Computed values

La2Si7C5N4F2 (Pca21), temperature: 300 / Boltzmann equation in PET-MAD, on a structure that the potential relaxed and DFT didn't / mean lattice thermal conductivity at 300 K by the Boltzmann equation in a learned potential 10.86 W/(m K) / mean lattice thermal conductivity with one isotope of each element at 300 K by the Boltzmann equation in a learned potential 11.44 W/(m K) / mean width of the phonons, as a share of their frequency, at 300 K by the Boltzmann equation in a learned potential 0.96 % / share of the lattice thermal conductivity that is tunnelling between modes at 300 K by the Boltzmann equation in a learned potential 9.39 % / share of the heat-carrying phonons' scattering that is by four-phonon collisions at 300 K by the Boltzmann equation in a learned potential 4.0 % / free path beyond which half of the heat is carried at 300 K by the Boltzmann equation in a learned potential 21.7 nm
MgZn2S3 (#44), temperature: 300 / Boltzmann equation in PET-MAD, on a structure that the potential relaxed and DFT didn't / mean lattice thermal conductivity at 300 K by the Boltzmann equation in a learned potential 19.12 W/(m K) / lattice thermal conductivity in its best direction at 300 K by the Boltzmann equation in a learned potential 20.66 W/(m K) / lattice thermal conductivity in its worst direction at 300 K by the Boltzmann equation in a learned potential 16.95 W/(m K) / ratio of the best direction's lattice thermal conductivity to the worst's at 300 K by the Boltzmann equation in a learned potential 1.22 / mean lattice thermal conductivity with one isotope of each element at 300 K by the Boltzmann equation in a learned potential 19.84 W/(m K) / mean width of the phonons, as a share of their frequency, at 300 K by the Boltzmann equation in a learned potential 1.20 %